Simulation summary

1. rhombohedral CaS$_2$C$_2$O$_6$F$_6$ (space group R-3): rev-vdW-DF2 (remark: doubtful: the pseudopotential, basis or grid may have caused an error) unit-cell volume (hexagonal axes, 51 atoms) 753.7 Å³
2. orthorhombic Ti$_4$LiCu (space group Cmmm): BEEF-vdW unit-cell volume 191.7 Å³, number of formula units Z 2
3. BiTeI (space group P63mc): PBE+D3(BJ) unit-cell volume 223.3 Å³, number of atoms in the cell 6
4. cubic YbTi$_2$Al$_{20}$ (space group Fd-3m): r2SCAN unit-cell volume (Z = 8) 3082 Å³
5. orthorhombic BaMnSnP$_2$ (space group Cmcm): r2SCAN unit-cell volume 507.0 Å³, number of atoms in the cell 20
6. orthorhombic Zn$_2$Sn$_2$SSe$_2$Te (space group Pmm2): PBEsol unit-cell volume 182.8 Å³, number of formula units Z 1, volume per atom 22.85 Å³
7. orthorhombic CdHg$_4$SeTe$_4$ (space group Imm2): r2SCAN+rVV10 unit-cell volume 668.5 Å³, number of formula units Z 2, volume per atom 33.43 Å³
8. HfSi3 (space group Cmcm): r2SCAN unit-cell volume (16 atoms) 258.2 Å³, volume per atom 16.14 Å³
9. tetragonal AgHg$_2$TlTe$_4$ (space group I-42m): PBEsol unit-cell volume (16 atoms) 548.7 Å³, volume per atom 34.30 Å³
10. hexagonal Hf$_6$CuGa$_2$ (space group P-62m): PBEsol unit-cell volume (Z = 1) 171.4 Å³, volume per atom 19.04 Å³
11. monoclinic TlCa$_4$GdTh$_3$Br$_{23}$ (space group Pm): r2SCAN+rVV10 unit-cell volume 936.0 Å³, number of formula units Z 1
12. Sr5VSb4 (space group P1): r2SCAN unit-cell volume (60 atoms) 2022 Å³
13. monoclinic Cu$_2$HgSiSSe$_3$ (space group Cm): r2SCAN unit-cell volume (16 atoms) 346.9 Å³, volume per atom 21.68 Å³
14. trigonal PbInSbBr$_6$ (space group P-31c): r2SCAN+rVV10 unit-cell volume 658.4 Å³, number of formula units Z 2
15. hexagonal MgAu$_2$Ga (space group P6$_3$/mmc): r2SCAN unit-cell volume 144.7 Å³, number of atoms in the cell 8
16. orthorhombic PdPt$_5$Ge$_3$ (space group Amm2): PBEsol unit-cell volume (Z = 2) 272.9 Å³